Simulation summary

| compound | symmetry | method | vibrational entropy at 50 K [J/(mol K)] | vibrational entropy at 100 K [J/(mol K)] | vibrational entropy at 200 K [J/(mol K)] | vibrational entropy at 298 K [J/(mol K)] | vibrational entropy at 600 K [J/(mol K)] | vibrational entropy at 1000 K [J/(mol K)] |
|---|---|---|---|---|---|---|---|---|
| monoclinic Al7YN8 | Cm, No. 8 | r2SCAN | 5 | 27 | 102 | 189 | 405 | 592 |
| rhombohedral double perovskite lanthanum nickel manganese oxide (La2NiMnO6) | - | r2SCAN+U | 15 | 54 | 140 | 212 | 366 | 488 |
| Nb2CS2 | R-3m | r2SCAN+rVV10 | 5.0 | 24.0 | 69.5 | 107.0 | 185.0 | 246.5 |
| defect chalcopyrite mercury gallium sulfide (HgGa2S4) | I-4, No. 82 | r2SCAN | 35.0 | 83.3 | 164.5 | 224.7 | 339.5 | 427.7 |